intermetallic La4Zn3Sn (R-3m) by DFT (r2SCAN) => bandgap calculated with spin–orbit coupling (SOC) 0.00 eV
Al8GaAg16B7S32 (I-4) by B3LYP => bandgap calculated with spin–orbit coupling (SOC) 3.29 eV, ρ 4.06 g/cm3, decomposition energy ΔEd (compound minus competing phases) 79 meV per atom
MoxW1−xO3 (x = 0.375) (P21/c), configurationally random alloy by hybrid DFT (HSE06) => bandgap calculated with spin–orbit coupling (SOC) 2.77 eV, computed band-gap bowing 0.26 eV
intermetallic Rh2ZrSn (Pmmn) by DFT (r2SCAN) => bandgap calculated with spin–orbit coupling (SOC) 0.00 eV
GexPb1−xSe (x = 0.938) (Pnma), configurationally random alloy by hybrid DFT (HSE06) => bandgap calculated with spin–orbit coupling (SOC) 1.36 eV
InAu4GeSb2 (Fmmm) by DFT (r2SCAN) => bandgap calculated with spin–orbit coupling (SOC) 0.00 eV
TaNbO5 (C2/c), configurationally random alloy by hybrid DFT (HSE06) => bandgap calculated with spin–orbit coupling (SOC) 4.29 eV, computed smallest direct band-gap energy Eg,dir 4.50 eV, computed band-gap bowing 0.65 eV
AgxCu1−xAlO2 (x = 0.233) (R-3m), configurationally random alloy by hybrid DFT (HSE06) => bandgap calculated with spin–orbit coupling (SOC) 3.23 eV